Compound & Symmetry & Theory & Remark & Result \\
\hline
TiTcSi & P4/nmm & r2SCAN & - & magnetic moment 0.74 μB/formula unit \\
CrCo₂B₄ & Immm, no. 71 & r2SCAN & - & magnetic moment 0.00 μB per formula unit \\
PbMoF6 & R-3 & vdW-DF & doubtful: it relaxed to a cell whose proportions differ from the given one's by over 8% & total spin moment per formula unit 2.0 μB \\
L12 CrPt3 & Pm-3m & r2SCAN & in its own antiferromagnetic order & M_tot 0.00 μB per formula unit \\
CeLi₂Zn₃ & P6/mmm, no. 191 & PBEsol+SOC & another spin order may be lower & M_tot 0.86 μB per formula unit \\
Rb₂CrCl₄ & I4/mmm, no. 139 & vdW-DF-cx & - & net moment per formula unit 4.00 μB \\
Rh₃Ni₂Cu & P3m1, no. 156 & MGGAC & another spin order may be lower & magnetic moment 3.77 μB/formula unit \\
SrPd₆Bi & P4/mmm, no. 123 & r2SCAN & - & magnetic moment 0.00 μB/formula unit \\
WFe2 & Fd-3m & MGGAC & - & total magnetic moment per formula unit 5.41 μB \\
Ag3P11 & Cm & r2SCAN & - & magnetic moment per formula unit 0.00 μB \\
MoAl₂ & Fm3̄m, no. 225 & PBE & doubtful; another spin order may be lower & net moment per formula unit 1.18 μB \\
CaAlSiN₃ & Cc, no. 9 & r2SCAN & - & total magnetic moment 0.00 μB/formula unit \\
RuCo & R3̄m, no. 166 & optB86b-vdW & - & total magnetic moment per formula unit 0.00 μB \\
YMoO₃ & Pnma, no. 62 & MS-PBEl & not the ground state & magnetic moment 3.0 μB/formula unit \\
CoPtPdNi & Pm, no. 6 & PBEsol & another spin order may be lower & net moment 3.29 μB/formula unit \\
NaLa₃SiS₃ & I4₁32, no. 214 & r2SCAN & - & net magnetic moment 0.00 μB per formula unit \\